According to r²SCAN, a (001) slab of tetragonal IrBaGe3 (space group I4mm, no. 107) (terminated by Ba over Ge) has a work function Φ of 2.07 eV.
According to r²SCAN, a (10-1) slab of monoclinic OsFeGd2B4 (space group P21/m, no. 11) has a work function Φ of 2.74 eV.
According to r²SCAN, the (10-11) surface of Mg2NiCu3 (space group R-3m) (ending in half a plane of Cu over Mg) has a work function Φ of 3.55 eV.
At the r²SCAN level, a (10-11) slab of hexagonal SnAl3Ga2Ba5 (space group P-6m2, no. 187) (terminated by Ba over a half layer of Ba and GaAl2Sn) shows a work function Φ of 2.10 eV.
At the r2SCAN+rVV10 level, a (10-11) slab of NiAs-type CoAs shows a work function Φ of 4.81 eV.
At the r²SCAN level, a (100) slab of cubic Cu7Mn (space group Fm-3m, no. 225) (terminated by 4 Cu over MnCu3) shows a work function Φ of 4.49 eV.
According to vdW-DF-C09, a (101)-oriented film of Cu3YSr2O6 (thickness: approx. 11 Å, indexing: ordered cell, substitution: Ag for outermost Cu) has a work function Φ of 3.63 eV.
According to r²SCAN, a (111) slab of tetragonal Al2PtFe (space group P4/mmm, no. 123) has a work function Φ of 4.69 eV.